Computed values

Within DFT-r2SCAN, CSi7 in R3 is found to have a unit cell volume (hexagonal axes) of 380.7 Å³ and a number of atoms in the cell of 24.
tetragonal In₂AsBi in I-42d, #122 was studied in PET-OMAD-S (machine-learned potential), where its cell volume equals 522.6 Å³, its number of formula units Z equals 4 and its volume per atom equals 32.66 Å³.
Within DFT-r2SCAN, monoclinic ScSeS in C2/m, #12 is found to have a volume of the unit cell (Z = 4) of 272.2 Å³ and a volume per atom of 22.69 Å³.
tetragonal BaCdCu₂Zn intermetallic in I-4m2, #119 was studied in DFT-HSE06, where its cell volume V (Z = 2) equals 227.3 Å³.
Within DFT-HSE06, orthorhombic Gd₃Pb₇ intermetallic in Cmmm, #65 is found to have a unit cell volume of 575.4 Å³, a number of formula units Z of 2 and a volume per atom of 28.77 Å³.
rhombohedral CoPt₂NiSi₂ (cobalt platinum nickel silicide) in R3m, #160 was studied in DFT-PBEsol, where its unit cell volume (hexagonal axes, Z = 3) equals 242.1 Å³.
tetragonal Ti₅Mo₄Cu intermetallic in P4/mmm, #123 was studied in DFT-PBEsol, where its volume of the unit cell (10 atoms) equals 150.7 Å³ and its volume per atom equals 15.07 Å³.
Within DFT-r2SCAN, tetragonal rubidium hexabromostannate in I4/m, #87 is found to have a unit cell volume of 623.5 Å³, a number of atoms in the cell of 18 and a volume per atom of 34.64 Å³.